First-principles data

At the PBEsol level, Al₃YB₂N₆ [#156] shows a unit-cell volume (Z = 1) of 125.1 Å³.